Computed values

LaPtGa<sub>3</sub> (I-4m2, #119); r2SCAN meta-GGA; V<sub>zz</sub>(La): 0.74 ×10²¹ V/m²; EFG asymmetry parameter η at the La site: 0.00; absolute value of eQV_zz/h at the lanthanum nucleus: 3.71 MHz; highest La NQR frequency: 0.795 MHz
CaZn<sub>2</sub>(O<sub>2</sub>)(PO<sub>4</sub>)<sub>2</sub> (C2/c, #15); r2SCAN meta-GGA; theoretical band gap E<sub>g</sub>: 1.8 eV
Ag<sub>2</sub>HgGeS<sub>4</sub> (I-42m, #121); GW (G0W0 from r²SCAN); Z factor at the valence band edge: 0.74; spectral weight of the quasiparticle peak at the CBM: 0.78
PdSnS (Pca2<sub>1</sub>, #29), free holes; HSE06 + spin-orbit coupling; S at carrier concentration 1e+18 cm⁻³ and T = 900 K: -81 μV/K; S at carrier concentration 1e+19 cm⁻³ and T = 900 K: 5 μV/K; S at carrier concentration 1e+20 cm⁻³ and T = 900 K: 266 μV/K; S at carrier concentration 1e+21 cm⁻³ and T = 900 K: 124 μV/K
nickel monosilicide (001)/MgAs<sub>4</sub> (100) interface; r²SCAN+rVV10 (remark: this method failed a lab check: work of separation); work of separation W<sub>sep</sub>: 1.24 J m⁻²
Sr<sub>2</sub>BiAlO<sub>6</sub> (I4/m, #87); r²SCAN shifted to the HSE06 gap; theoretical absorption onset energy minus bandgap: 0.57 eV; E<sub>onset</sub> (direct absorption, α = 10/μm): 3.15 eV; α<sub>direct</sub> at λ = 589 nm: 0.00 per μm; ideal solar conversion efficiency of a 0.5 micron thick PV cell without phonon-assisted absorption: 5.0 %
KZnUTe<sub>3</sub> (P2<sub>1</sub>/m, #11); r²SCAN+rVV10; energy above the convex hull: 49 meV/atom; E<sub>coh</sub> per atom: 3.65 eV/atom; density: 5.75 g cm⁻³; ΔH<sub>f</sub> (incl. SOC): -0.938 eV/atom
SrNi<sub>2</sub>In (R-3m, #166); r2SCAN meta-GGA; E<sub>f</sub>: -0.2 eV/atom
a-Si<sub>0.28</sub>Te<sub>0.72</sub>; r²SCAN+rVV10 (remark: a learned potential made the glass; its conductivities tend to be high); 300 K min. thermal conductivity (Cahill-Pohl): 0.22 W/m-K; Cahill-Pohl minimum thermal conductivity at high temperature: 0.22 W/m-K; longitudinal speed of sound: 2.10 km/s; transverse elastic wave velocity: 1.14 km/s
monoclinic YNbO<sub>4</sub>, point defect Nb<sub>i</sub>; HSE06 hybrid DFT; charge-state transition level (+1/+2) referenced to the VBM: 3.45 eV; charge-state transition level (+1/+2) under the CBM: 1.79 eV; charge-state transition level (0/+1) referenced to the VBM: 3.60 eV; charge-state transition level (0/+1) under the CBM: 1.64 eV; charge-state transition level (−1/0) referenced to the VBM: 4.27 eV; charge-state transition level (−1/0) under the CBM: 0.97 eV
Gd2Pd6In (P-3m1), +0.75% uniaxial strain along [0001]; r2SCAN meta-GGA; net spin moment: 1.6 μ_B/atom
SrSc<sub>2</sub>O<sub>2</sub> (R-3m, #166); r2SCAN meta-GGA; cell volume per atom: 16 Å³ per atom
CdGaIO<sub>6</sub> (P-31c, #163); r²SCAN + spin-orbit coupling; spin splitting of the valence band: 0.00 meV; VB spin-splitting coefficient α: 0.00 eV Å; conduction-band spin splitting: 0.00 meV; conduction-band spin-splitting coefficient α: 0.00 eV Å
Y<sub>2</sub>Nb<sub>2</sub>Ge<sub>2</sub>C (I4/mmm, #139); r2SCAN meta-GGA; average partial charge on yttrium by Bader partitioning: 1.61 e; average partial charge on niobium by Bader partitioning: 1.08 e; average partial charge on germanium by Bader partitioning: -1.73 e; average partial charge on carbon by Bader partitioning: -1.91 e
Sr<sub>11</sub>In<sub>7</sub> (Fm-3m, #225); r2SCAN meta-GGA; In 5s PDOS per atom integrated over occupied states: 1.5; band center ε_5s − E<sub>F</sub> of occupied In states: -4.94 eV; In 5p PDOS per atom integrated over occupied states: 3.1; band center ε_5p − E<sub>F</sub> of occupied In states: -1.16 eV
Hf<sub>8</sub>C<sub>4</sub>N (R-3m, #166), (10-11) slab, outermost layer 4 Hf, subsurface C<sub>2</sub>N and, on the other side, outermost layer 2 C, subsurface 4 Hf; r2SCAN meta-GGA; surface energy averaged over both terminations: 3.24 J m⁻²; average isotropic surface stress (positive = tensile): 0.3 N/m